[DD-r2SCANH with spin-orbit coupling] K3NaSn3Se8 [P4/nbm], on the r2SCAN+rVV10 structure: calculated bandgap energy = 2.85 eV; vs measured: K3NaSn3Se8 (tetragonal): band gap = 2.2 eV